Task: estimate the BEEF-vdW result for cubic Laves phase LaAl2 (Fd-3m).
Answer: formation energy -0.50 eV/atom
Measurements on LaAl2 (Fd-3m) find a formation enthalpy of -151 kJ/mol (cubic, 298 K).

Q: What does DFT (PBE) give for tetragonal Zr₂NbCN₂ (I4mm)?
A: The density of states within about 0.2 eV of the Fermi level is 0.318 states/eV per atom.

Q: What does DFT (PBE) give for rhombohedral ZrTiCo₄ (R3̄m)?
A: The density is 8.01 g/cm³, the energy above competing phases is 6 meV/atom, the cohesive energy is 5.58 eV/atom and the states at Fermi level is 1.36 per eV per atom.

Q: What does DFT (PBEsol) give for the (010) facet of orthorhombic In₂Ga₂AlP₅ (Imm2) (4.0 Å film)?
A: The surface electron affinity is 3.81 eV.

Task: estimate the DFT (PBE) result for tetragonal HfTiO₄ (I4₁/a).
Answer: volume 10.9 Å³/atom

Task: estimate the PET-OMAD-S (machine-learned potential) result for trigonal CdHgTe₂ (P3m1).
Answer: bulk modulus 40 GPa

Task: estimate the DFT (PBEsol) result for tetragonal YRuAsO (P4/nmm) (wavelength: 633, thickness: 10).
Answer: least plasma energy over polarisations 0.49 eV, reflectance at 633 nm 48 %, plasmonic quality −ε1/ε2 at 633 nm 0.00, lightness L* 76, redness a* -4 and yellowness b* 9

Q: What does DFT-LDA give for trigonal Rb₂PtC₂ (P3̄m1) (-1.5% biaxial strain in the (0001) plane)?
A: The calculated smallest direct gap is 1.061 eV.